Calculated properties

At the DFT (r2SCAN) level, CsCl-type LaIn shows a unit-cell volume of 61.95 Å³ and a number of formula units Z of 1. At the MACE-MPA-0 (machine-learned potential) level, PtPdNi2Ge4 (Pm) shows a unit-cell volume (8 atoms) of 122.4 Å³. At the DFT (r2SCAN) level, Cu5Si (P-62m) shows a unit-cell volume of 69.09 Å³ and a number of formula units Z of 1. According to SevenNet-0+D3(BJ) (machine-learned potential), SbOBr (P4/nmm) has a unit-cell volume (Z = 2) of 119.2 Å³. According to hybrid DFT (HSE06), Ba2BiI (R-3m) has a unit-cell volume (hexagonal axes, Z = 3) of 571.3 Å³. At the DFT (r2SCAN) level, Mg3Au8 (C2/m) shows a unit-cell volume of 380.6 Å³ and a number of atoms in the cell of 22. At the DFT (r2SCAN) level, MgCdSSe (Pm) shows a unit-cell volume (8 atoms) of 205.4 Å³ and a volume per atom of 25.68 Å³. According to MACE-MPA-0+D3(BJ) (machine-learned potential), In2GaP2As (Imm2) has a unit-cell volume (Z = 2) of 298.2 Å³. At the SCAN level, Ba4Sb2O (Pcca) shows a unit-cell volume (Z = 4) of 1082 Å³. At the DFT (PBEsol) level, AcFeO6Cl (P312) shows a unit-cell volume (Z = 1) of 114.5 Å³. At the r2SCAN+rVV10 level, SnSe2 (I4/mcm) shows a unit-cell volume (12 atoms) of 304.3 Å³. According to DFT (r2SCAN), KZnScF6 (Imma) has a unit-cell volume (36 atoms) of 596.5 Å³.